[r2SCAN] Sc3ZnN (scandium zinc nitride) (space group R-3c): mean Bader charge on scandium atoms = 1.49 e, mean Bader charge on zinc atoms = -2.42 e, mean Bader charge on nitrogen atoms = -2.05 e
[r2SCAN] ScHf2N3 (scandium hafnium nitride) (space group P-3m1): average volume per atom = 11.5 Å³/atom
[HSE06] Al4SiC4 (space group P63mc), B replacing Si (remark: further charges may be stable): acceptor ionization energy (0/-1) = 0.54 eV, E_CBM - E(0/-1) = 1.39 eV
[HSE06+D3(BJ)] SbGaTe3 (space group P-1), neutral Ga-on-Te antisite (site 3 of 3), 30-atom supercell: calculated widest gap in the density of states around EF = 0.641 eV, calculated energy gap between occupied and unoccupied states = 0.000 eV
[r2SCAN] Lu-Mg-Au-Sn compound LuMgAu2Sn2 (space group P-4m2), (112) surface plane: surface formation energy = 1.09 J/m²
[r2SCAN] Ba2MgSn3 (space group Cm): percentage of solar radiation absorbed by an opaque slab = 53 %, light transmittance τv of a 10 nm layer = 26 %, width of the hyperbolic frequency range = 0.00 eV, average interband contribution to Im(ε) in the 800–2500 nm range = 16
[r2SCAN+U] Na4Ni5(PO4)2(P2O7)2 (space group P21/c): opposite-spin valence band edge below the VBM = 0.19 eV, CBM offset between the two spin channels = 0.00 eV
[r2SCAN+rVV10] MgCdMnTe3 (magnesium cadmium manganese telluride) (space group P3m1): electric field gradient (EFG) Vzz at manganese nuclei = -0.128 ×10²¹ V/m², ηQ(Mn) = 0.69, magnitude of e²qQ/h at the Mn site = 1.02 MHz, Mn NQR frequency ν_NQR (highest line) = 0.286 MHz